Crystal, Symmetry, Theory, Remark, Result
Nb2Mo3, C2/m, PET-MAD-S 1.6 (machine-learned potential), -, cell volume 166.1 Å³; number of formula units Z 2
rhombohedral Ca2Zn3Se2Te3, R3m, DFT-r2SCAN, -, "cell volume (hexagonal axes, 30 atoms) 931.4 Å³; volume per atom 31.05 Å³"
hexagonal YNi3Si2 (yttrium nickel silicide), P6/mmm, PET-OMat-S (machine-learned potential), -, unit-cell volume 83.49 Å³; number of formula units Z 1
Ti3S, Cmcm, DFT-r2SCAN, -, unit-cell volume 240.0 Å³; number of formula units Z 4
rhombohedral TiTa3V2N6 (titanium tantalum vanadium nitride), R32, DFT-r2SCAN, -, "unit cell volume (hexagonal axes, Z = 3) 351.7 Å³"
trigonal SrCd2Sb2 (strontium cadmium antimonide), P-3m1, DFT-r2SCAN, -, unit cell volume (Z = 1) 153.9 Å³
tetragonal CrTaO4 (chromium tantalum oxide), I41md, DFT-HSE06, -, unit cell volume (24 atoms) 259.9 Å³
rhombohedral SrLi4P2 (strontium lithium phosphide), R-3m, DFT-r2SCAN, -, unit cell volume (hexagonal axes) 373.9 Å³; number of atoms in the cell 21
hexagonal La6AlSb2 (lanthanum aluminum antimonide), P-62m, r2SCAN+D3(BJ), -, conventional cell volume (9 atoms) 287.7 Å³
L12 PuPd3, -, OFR2, not the ground state; doubtful: the cell isn't fully relaxed, unit-cell volume 67.10 Å³; number of atoms in the cell 4
tetragonal Rb2TiBr4Cl2, I4/mmm, DFT-PBEsol, -, unit cell volume (18 atoms) 537.9 Å³
triclinic (PHI3)(PO2I2), P1, r2SCAN+D4, -, volume of the unit cell (Z = 1) 355.9 Å³
SnSi3Ge4, Amm2, PET-MAD-S 1.6 (machine-learned potential), -, cell volume V 370.0 Å³; number of formula units Z 2
orthorhombic Pt31RhS32 (platinum rhodium sulfide), Immm, DFT-r2SCAN, -, unit cell volume (Z = 2) 2388 Å³
ThCo, I41/amd, r2SCAN+rVV10, -, volume of the conventional unit cell (Z = 8) 321.9 Å³
rutile GeO2, P42/mnm, DFT-r2SCAN, -, volume of the conventional unit cell (6 atoms) 55.86 Å³
tetragonal Li4Zn3O5 (lithium zinc oxide), I-4m2, DFT-PBE, -, volume of the conventional unit cell (Z = 2) 248.2 Å³
InAsSe3, Pnma, r2SCAN+rVV10, -, unit cell volume 522.8 Å³; number of atoms in the cell 20
orthorhombic NbWS4 (niobium tungsten sulfide), Amm2, HSE06+D3(BJ), doubtful, unit-cell volume (12 atoms) 206.1 Å³; volume per atom 17.17 Å³
monoclinic Ta-Mo compound Ta2Mo5, C2/m, DFT-PBEsol, -, volume of the unit cell 222.7 Å³; number of atoms in the cell 14
monoclinic Na3LiNb4O12 (sodium lithium niobium oxide), C2, PET-MAD-S 1.6 (machine-learned potential), -, unit cell volume (40 atoms) 535.4 Å³
Y2Mn3Al, R-3m, DFT-r2SCAN, -, cell volume V (hexagonal axes) 365.9 Å³; number of atoms in the cell 18
orthorhombic SrCaPd2O6 (strontium calcium palladium oxide), Amm2, DFT-PBEsol, -, volume of the unit cell 232.9 Å³; number of formula units Z 2; volume per atom 11.65 Å³
rhombohedral LaZrBr2 (lanthanum zirconium bromide), R3m, PBE+D3(BJ), -, cell volume V (hexagonal axes) 345.9 Å³; number of formula units Z 3